Calculated properties

compound & symmetry & functional & ΔH$_{f}$ [eV/atom] \\
\hline
BSe & R$\bar{3}$m & optB86b-vdW & -0.17 \\